Calculations on Zn (0001)/β-gallia-type Ga2O3 (010) with r²SCAN+rVV10 yield a vertical distance across the interface of 2.02 angstrom. Calculations on RuAl(110) on ZrO2(100) (polar orthorhombic hafnia structure) with r²SCAN+rVV10 yield a vertical distance across the interface of 1.59 angstrom. With r²SCAN+rVV10, we obtain for Pd (001)/ZrSiO4 (101) a vertical distance across the interface of 2.09 angstrom. With r²SCAN+rVV10, we obtain for Ni(001) on CaSnO3(001) (orthorhombic perovskite structure) a vertical distance across the interface of 1.11 angstrom. With r²SCAN+rVV10, we obtain for Sb(0001) on HfO2(001) (baddeleyite structure) a vertical distance across the interface of 2.30 angstrom. With r²SCAN+rVV10, we obtain for Ir(001) on LiTaO3(11−20) (lithium niobate structure) a vertical distance across the interface of 1.53 angstrom. With r²SCAN+rVV10, we obtain for Pd (111)/diamond-type C (001) a vertical distance across the interface of 1.90 angstrom. Calculations on Pt (111)/S-terminated Ti2SC (0001) with r²SCAN+rVV10 yield a vertical distance across the interface of 2.25 angstrom. With r²SCAN+rVV10, we obtain for a NbN (100) contact to MoTe2 monolayer an out-of-plane spacing between the 2D layer and the electrode of 2.94 angstrom, a WF of the contact of 3.13 eV and a vacuum level with the sheet relative to that without it of 0.801 eV. With r²SCAN+rVV10, we obtain for CuAu (101)/LiNbO3 (11−20) a vertical distance across the interface of 1.95 angstrom. With r²SCAN+rVV10, we obtain for Cr(110) on YF3(111) (β-YF3 structure) a vertical distance across the interface of 1.89 angstrom. With r²SCAN+rVV10, we obtain for Pd(111) on MgF2(110) (rutile structure) a vertical distance across the interface of 2.18 angstrom.